Computed values

According to vdW-DF3-opt2, AgAu3 (#139) has a unit-cell volume of 138.4 Å³ and a number of formula units Z of 2.

According to r²SCAN, V3Ga2Sr3O12 (#230) has a unit-cell volume (Z = 8) of 2032 Å³.

At the GGA-PBE level, AgPt (#194) shows a unit-cell volume (Z = 2) of 65.74 Å³.

According to r²SCAN, Ni12VSc3 (#123) has a unit-cell volume of 191.5 Å³ and a number of atoms in the cell of 16.

At the PET-OMat-S (machine-learned potential) level, Zn5MgSeTe5 (#156) shows a unit-cell volume of 350.1 Å³, a number of formula units Z of 1 and a volume per atom of 29.17 Å³.

At the r²SCAN level, Rb2Ag2TiSe4 (C222) shows a unit-cell volume of 526.9 Å³ and a number of formula units Z of 2.

At the HSE03 level, V2Cu3Pd3 (C222) (remark: not the ground state; doubtful) shows a unit-cell volume of 225.9 Å³ and a number of atoms in the cell of 16.

According to r²SCAN, CoCuBa2N2 (#14) has a unit-cell volume of 251.3 Å³ and a number of atoms in the cell of 12.